Calculated properties

compound, space group, case, method, remark, result
amorphous B44Si34C22 at 2.098 g/cm³, -, -, r²SCAN+rVV10, a learned potential made the glass; the alloy has partly unmixed; this method failed its lab check; its conductivities tend to be low, Allen-Feldman thermal conductivity (100 K) 0.389 W/(m K); Allen-Feldman thermal conductivity (150 K) 0.590 W/(m K); Allen-Feldman thermal conductivity (200 K) 0.730 W/(m K); Allen-Feldman thermal conductivity (250 K) 0.824 W/(m K); Allen-Feldman thermal conductivity (400 K) 0.968 W/(m K); Allen-Feldman thermal conductivity (500 K) 1.01 W/(m K)
Ca8Pd2Al, C2/m, -, r2SCAN, -, unscreened plasma energy of free electrons 2.52 eV; least unscreened plasma energy over polarisations 2.37 eV; lowest plasmon 9.31 eV; plasmonic quality −ε1/ε2 at 633 nm 0.97; sunlight absorbed by an opaque piece 36 %; daylight through a 10 nm film 46 %
Na₂ErWO₈P, Ibca, -, r2SCAN, -, electron density of states mass 5.0 m_e; effective density of conduction states at 300 K 2.8e+20 per cm³; distance to the next conduction band 0.00 eV; hole mass 11 m_e; hole density of states mass 14 m_e; effective density of valence states at 300 K 1.3e+21 per cm³
Ca₂P₂S₆, P2₁/c, at 300 K, r2SCAN, -, frequency below which heat is carried in 100 nm grains (50%) 51 cm-1; frequency below which heat is carried in 100 nm grains (90%) 143 cm-1
Na3IrCl7, Cm, -, r²SCAN+rVV10, -, mean spins with what they induce (Ir) 1 μB
UMgRa₂O₆, Fm3̄m, -, r2SCAN, -, nearest neighbours (U–O) 2.09 Å; nearest neighbours (Mg–O) 2.16 Å; nearest neighbours (Ra–O) 3.01 Å
Rh₃Mg₂Si, Cmmm, -, r2SCAN, -, mean Bader charge (Mg) 1.59 e; mean Bader charge (Rh) -1.29 e; mean Bader charge (Si) 0.68 e
W₂VAlO₈, P2/c, at 600 K, r²SCAN+U, -, median free path (heat carriers) 30 nm; median speed (heat carriers) 3.2 km/s; median lifetime (heat carriers) 7.4 ps
NiPd8Ag2, C2/m, -, r²SCAN + SOC, -, magnetic anisotropy constant 0.47 MJ/m³; magnetic anisotropy field 5.2 T; magnetic hardness parameter 3.39; bound on the energy product 10 kJ/m³; spin magnetisation 0.23 T
Ga₃Zn₃Zr₂, Pmmm, -, r2SCAN, -, absorption of a small sphere in water (400 to 700 nm) 9.4 μm²/μm³; absorption of a small sphere in water (700 to 1350 nm) 6.9 μm²/μm³
ZnN₂H₆Se₄, P2₁, electrons, HSE06 + SOC, -, Seebeck coefficient at 600 K (doping 1e+18 per cm³) -604 μV/K; Seebeck coefficient at 600 K (doping 1e+19 per cm³) -406 μV/K; Seebeck coefficient at 600 K (doping 1e+20 per cm³) -210 μV/K; Seebeck coefficient at 600 K (doping 1e+21 per cm³) -63 μV/K
Sn₂CuPd₄Y, R3̄m, -, r2SCAN, -, field gradient Vzz (Y) -2.99 ×10²¹ V/m²; field gradient's asymmetry (Y) 0.00; field gradient Vzz (Cu) -0.24 ×10²¹ V/m²; field gradient's asymmetry (Cu) 0.00; quadrupole coupling size (Cu) 1.26 MHz; highest NQR line (Cu) 0.629 MHz
Ba₃In₂O₆ (001) on top of Sb₂Te₂Se (0001), -, -, r²SCAN+rVV10 with HSE06 band edges, -, valence offset (film less substrate) -1.06 eV; conduction offset (film less substrate) 0.854 eV
cattierite (cobalt disulfide), -, -, r2SCAN, -, quadrupole coupling size (S) 28.9 MHz; highest NQR line (S) 14.4 MHz
Cu2O, Pn-3m, Cu vacancy, HSE06, the host may rearrange around v_Cu(0), net spin moment (charge 0) 1 μB
Cr (110) on top of AlInP₂ (100) [zincblende (110)], -, -, r²SCAN+rVV10, this method failed a lab check: work of separation, work of separation 2.96 J/m²
HfMgN₂, I4₁/amd, temperature: 750, r2SCAN, -, lattice thermal conductivity along c at 750 K by the Boltzmann equation in r2SCAN 4.97 W/(m K)
Ti6Pt7Ga16, Fm-3m, -, r2SCAN, -, unscreened plasma energy of free electrons 2.10 eV; lowest plasmon 17.11 eV; sunlight absorbed by an opaque piece 44 %; daylight through a 10 nm film 18 %; mean interband ε2 from 800 to 2500 nm 36
Sr2GaAlSe5, Cmc21, "Li on Sr's site, site 4a at 0 0.12 0, in the growth that favours it most", r²SCAN+rVV10 with HSE06 band edges, further charges may be stable, formation energy with Fermi level in mid gap 0.10 eV
FeMn₂, C2/c, -, r2SCAN, -, shear modulus 65.6 GPa; Young's modulus 157 GPa; Poisson ratio 0.20; density 7.09 g/cm³; hydrostatic bulk modulus 85.6 GPa; universal anisotropy index 0.64
NiCo₃Mg₂, R3̄m, -, r2SCAN, -, width of hyperbolic range 0.00 eV; mean interband ε2 from 800 to 2500 nm 41
IrCu2Zn5, I4/mmm, -, r2SCAN, -, bulk modulus 150 GPa
RbMgVCl6, C2, -, r²SCAN+U+rVV10, -, formation energy -1.90 eV/atom
cubic GeTe (111) on top of Cs₂SnCl₆ (111), -, -, r²SCAN+rVV10 with HSE06 band edges, -, valence offset (film less substrate) 3.58 eV; conduction offset (film less substrate) -0.06 eV
MnRuP, P-62m, -, r2SCAN, -, interband ε2 (3 eV) 22; interband ε2 (5 eV) 8.1
Ta₂Te, P4/nmm, -, optB86b-vdW, -, formation energy -0.21 eV/atom
Na2SrMnCl6, R3, -, r²SCAN+U+rVV10, -, site moments (Mn) 4.51 μB
W₃Nb₄, Cm, "(010) slab, 6.4 Å film", HSE06, -, density of states within about 0.2 eV of the Fermi level 0.843 states/eV per atom
SiSe₂ (110) on top of Bi₂OS₂ (001), -, -, r²SCAN+rVV10, -, work of separation 0.211 J/m²; shortest distance across 3.54 Å; interface dipole -0.152 eV
Rh₃IrMn₂Ta₂, Fmmm, -, HSE06, doubtful: it relaxed to a cell whose proportions differ from the given one's by over 8%, formation energy -0.65 eV/atom
ZnScYLa, P4mm, -, r2SCAN, -, magnetic moment 0.00 μB/atom
GaZnHf₄N₂, P6̄m2, -, r2SCAN, -, lattice constant a 3.207 Å; lattice constant c 13.78 Å; density 11.86 g/cm³; mean distance to the nearest neighbour 2.390 Å; shortest distance from N to its first shell of neighbours 2.223 Å; longest distance from N to its first shell of neighbours 2.240 Å